| Formula | Symmetry | System | Method | Remark | Result | lab value |
|---|---|---|---|---|---|---|
| MgAlCrO₄ | P4₁22, no. 91 | - | r²SCAN+U | - | computed E_gap 3.83 eV | - |
| Sb₈SeS₁₁ | Pm, no. 6 | - | HSE06@PBE | - | computed E_gap 1.62 eV | - |
| PbBrCl | P21/m | - | r2SCAN | - | formation enthalpy -1.23 eV per atom | - |
| zinc-blende GaSb | F-43m | -1% biaxial strain in the (001) plane | PET-MAD-S 1.6 (machine-learned potential) | - | strain energy 1.324 meV/atom; half-trace of the in-plane stress tensor (compression negative) -0.759 GPa | - |
| CsSi₂P₃ | P4̄m2, no. 115 | - | r2SCAN | - | volumetric mass density 3.36 g/cm³; DOS at EF 0.14 per eV per atom | - |
| BaCa(CO3)2 | R-3 | - | r2SCAN | - | volumetric mass density 3.48 g/cm³; E_hull (compound itself excluded from the hull) 18 meV/atom; cohesive energy of the solid 6.07 eV per atom | BaCa(CO3)2 (barytocalcite, P21/m): density = 3.71 g/cm³ |
| AlB2-type lutetium diboride | P6/mmm, no. 191 | - | PBEsol | - | formation enthalpy -0.75 eV per atom | - |
| HfWSSe₃ | P3m1, no. 156 | - | LDA | - | computed E_gap 0.00 eV | - |
| Gd3CBr3 | I4132 | - | r²SCAN+rVV10 | - | current spin polarization along the optimal direction 60 %; max. AM spin splitting 0.36 eV; average altermagnetic spin splitting 0.060 eV; stabilization energy of the best altermagnetic state over the best non-altermagnetic state 4.7 meV per magnetic atom | - |
| W3Ni | Pm-3m | - | r2SCAN | - | bulk elastic modulus 289 GPa | - |
| ThSiS | I4/mmm, no. 139 | - | r²SCAN, for the best-conducting or the mean polarisation | above a zero of ε1 at 1.48 eV that is too damped to count | lowest plasmon energy for the most conductive or the average polarisation 17.45 eV | - |
| Cs₂NaAsF₆ | Fm3̄m, no. 225 | - | r2SCAN | - | magnetic moment 0.00 μB/atom | - |
| NaTl₂ | I4/mmm, no. 139 | - | r2SCAN | - | volumetric mass density 8.55 g/cm³; E_hull (compound itself excluded from the hull) -11 meV/atom; cohesive energy of the solid 1.88 eV per atom; DOS at EF 0.34 per eV per atom | - |
| Mg₃Pd₄Sb₄ | P4̄3m, no. 215 | wavelength: 633, thickness: 10 | PBEsol | - | b* 25; C* (CIE L*C*h) 44; flat-surface solar absorptance 30 %; daylight transmittance at a film thickness of 10 nm 77 %; width of the photon-energy range with indefinite permittivity 0.00 eV; reflectance difference between polarizations at 633 nm 0 points | - |
| Ti₃Pb | P6₃/mmc, no. 194 | - | r2SCAN | - | mean atomic volume 19.0 Å^3/atom | - |
| AgRhF₄ | P2/m, no. 10 | - | HSE06 | - | computed minimum vertical gap between the valence and conduction bands 2.95 eV | - |